MACE-MPA-0 (machine-learned potential) gives orthorhombic Ir2Au3PtFe2 (Pmmm) a ΔH_f of 0.19 eV atom⁻¹. r²SCAN+rVV10 gives rhombohedral ZnPbF6 (R-3) a ΔH_f of -2.32 eV atom⁻¹. Experiment gives MnO (Fm-3m) a formation enthalpy of -385 kJ/mol (cubic, 298 K). BEEF-vdW, with its ensemble's spread predicts that manganosite (manganese monoxide) has a ΔH_f of -1.48 eV atom⁻¹. hybrid DFT (HSE06) gives cubic Au4PdY (F-43m) a ΔH_f of -0.53 eV atom⁻¹. r²SCAN+rVV10 gives monoclinic C4H2CuN2O2 (C2/c) a ΔH_f of -0.27 eV atom⁻¹. DFT (r2SCAN) predicts that hexagonal GaMn6ZrSi5 (P-6m2) has a ΔH_f of -0.38 eV atom⁻¹. RPA@r²SCAN gives rhombohedral ZrAl2PbO6 (R32) a ΔH_f of -2.81 eV atom⁻¹. DFT (r2SCAN) predicts that orthorhombic pentacopper silicide (Amm2) has a ΔH_f of 0.00 eV atom⁻¹. PET-OMat-S (machine-learned potential) gives hexagonal ZnPtBa (P6_3/mmc) a ΔH_f of -0.65 eV atom⁻¹. MACE-MPA-0 (machine-learned potential) predicts that cubic Mo5MgSe8 (F-43m) has a ΔH_f of -0.26 eV atom⁻¹. DFT-PBEsol predicts that IrPt2Si4 (C2/m) has a ΔH_f of -0.61 eV atom⁻¹. DFT (r2SCAN) predicts that rhombohedral PdNi6 (R-3) has a ΔH_f of 0.03 eV atom⁻¹.